Simulation summary

In2GaAs3 (space group P3m1) by PBEsol → cell volume 158.1 Å³, number of atoms in the cell 6, volume per atom 26.35 Å³
Ti2W3Ru3 (space group P4/mmm) by r²SCAN → cell volume 119.5 Å³, number of atoms in the cell 8, volume per atom 14.94 Å³
ZrIr2Li (space group P4/mmm) by LDA → cell volume (Z = 1) 58.09 Å³
SrCaIr4Ge4 (space group Cmmm) by r²SCAN → cell volume 368.9 Å³, number of formula units Z 2